Simulation summary

InCuPt$_{2}$ (space group #123), n-type conduction by r2SCAN with spin–orbit coupling (remark: The undoped crystal's own electrons and holes change the coefficient by 10 μV/K or more up to 10²¹ per cm³ at 300 K, up to 10²¹ at 600 K and up to 10²¹ at 900 K, and the second set's often at heavier doping and lower temperature too. Those values, of which some even have their sign reversed, hang on the overlap, and on giving electrons and holes the same relaxation time) → thermoelectric power at 300 K and a carrier density of 1e+18 cm⁻³ 1 μV K⁻¹, thermoelectric power at 300 K and a carrier density of 1e+19 cm⁻³ 1 μV K⁻¹, thermoelectric power at 300 K and a carrier density of 1e+20 cm⁻³ 1 μV K⁻¹, thermoelectric power at 300 K and a carrier density of 1e+21 cm⁻³ 0 μV K⁻¹
GaLaGeO$_{5}$ (space group #55) by HSE → calculated minimum vertical gap between the valence and conduction bands 4.71 eV